Simulation summary

* Sr3Mn2TiO9 (space group P-3m1), at 600 K: r2SCAN+U lattice thermal conductivity 4.3 W/(m K), isotopically pure lattice thermal conductivity 4.3 W/(m K), lattice thermal conductivity in 100 nm grains 3.8 W/(m K), lattice thermal diffusivity 1.2 mm²/s, isochoric heat capacity 3.44 MJ/(m³ K), heat capacity weighted anharmonic linewidth percent of frequency 5.8
* LaGdCu2O2Se2 (space group P4mm): r2SCAN shifted to the HSE06 gap refractive index at long wavelengths 2.62, electronic permittivity 6.86, refractive index at 589 nm 2.83, birefringence at long wavelengths 0.096, birefringence at 589 nm 0.158, onset of direct absorption at 1 per μm 2.49 eV
* PdTeI₂ (space group P1̄, No. 2), conduction-band electrons: r2SCAN+SOC (remark: The undoped crystal's own electrons and holes change the coefficient by 10 μV/K or more up to 10¹⁸ per cm³ at 300 K, up to 10¹⁹ at 600 K and up to 10²⁰ at 900 K, and the second set's often at heavier doping and lower temperature too. Those values hang on the gap, and on giving electrons and holes the same relaxation time. r2SCAN usually makes a gap too narrow. HSE06 gives these bands a gap of 0.49 eV) Seebeck coefficient at 600 K (doping 1e+18 per cm³) -98 μV/K, Seebeck coefficient at 600 K (doping 1e+19 per cm³) -180 μV/K, Seebeck coefficient at 600 K (doping 1e+20 per cm³) -181 μV/K, Seebeck coefficient at 600 K (doping 1e+21 per cm³) -84 μV/K
* Ca₂Ga₂O₅ (space group Ima2, No. 46), -2% biaxial strain parallel to (001): PET-OMat-S (machine-learned potential) energy relative to the unstrained cell 8.485 meV/atom, mean in-plane stress, positive in tension -5.582 GPa
* AuAgF₆ (space group R3̄, No. 148): r2SCAN meta-GGA (remark: doubtful: two programs disagree under PBEsol) hole mass (harmonic mean over directions) 0.528 m_e
* Sr₃Cr₂Ge₃O₁₂ garnet: r2SCAN+U vibrational free energy (50 K) 70 meV/atom, vibrational free energy (100 K) 69 meV/atom, vibrational free energy (200 K) 61 meV/atom, vibrational free energy (298 K) 46 meV/atom, vibrational free energy (600 K) -35 meV/atom, vibrational free energy (1000 K) -197 meV/atom
* Y₃RhCu₃ (space group C2/m, No. 12): r2SCAN meta-GGA field gradient Vzz (Rh) -8.27 ×10²¹ V/m², field gradient's asymmetry (Rh) 0.52
* scheelite-type NaNdMo₂O₈: r2SCAN meta-GGA (remark: 4f levels left out) energy above hull 0.0 meV/atom, density 5.04 g/cm³
* Nb₆MoPt (space group I4/mmm, No. 139): r2SCAN meta-GGA states at the Fermi level per eV per atom of its element (Nb 4d) 0.69, states at the Fermi level per eV per atom of its element (Mo 4d) 0.67, states at the Fermi level per eV per atom of its element (Pt 5d) 0.68
* ScRu6As4 (space group P-6m2), 99Ru Mössbauer spectrum: r2SCAN meta-GGA mean isomer shift against Ru metal -0.56 mm/s
* Hf₄MnRh₃ (space group P4/mmm, No. 123), +2.4% [110] uniaxial strain: r2SCAN-L density of states within about 0.2 eV of the Fermi level 0.580 states/eV per atom
* CaSn(CO₃)₂ (space group P2₁/c, No. 14): r2SCAN meta-GGA computed band gap 3.73 eV
* Ag₃TaSe₂S₂ (space group Cmm2, No. 35), conduction-band electrons: r2SCAN+SOC Seebeck coefficient at 300 K (doping 1e+18 per cm³) -626 μV/K, Seebeck coefficient at 300 K (doping 1e+19 per cm³) -429 μV/K, Seebeck coefficient at 300 K (doping 1e+20 per cm³) -242 μV/K, Seebeck coefficient at 300 K (doping 1e+21 per cm³) -80 μV/K
* Cu₃PS₄ (space group Pmn2₁, No. 31), interstitial Cu (Cuᵢ): r2SCAN with HSE06 band edges (remark: further charges may be stable) zero phonon line (hole capture at charge -1) 1.47 eV, relaxation energy (hole capture at charge -1) 0.30 eV, mean phonon energy (hole capture at charge -1) 22 meV, lower bound on the Huang Rhys factor (hole capture at charge -1) 13.7, classical barrier to nonradiative capture (hole capture at charge -1) 1.14 eV, emission peak if radiative (hole capture at charge -1) 1.17 eV
* Zn₂MnCl₆ (space group C2/c, No. 15): r2SCAN+U+rVV10 hole mass (along b) 4.3 m_e, hole mass (at 19° from [10−1]) 10 m_e, hole mass (at 15° from [101]) 37 m_e
* 1T-VTe₂: PBEsol+DMFT largest lasting moment of a d shell in the paramagnet 0.932 μB, largest instantaneous moment of a d shell 2.118 μB, mass enhancement of the quasiparticles 1.893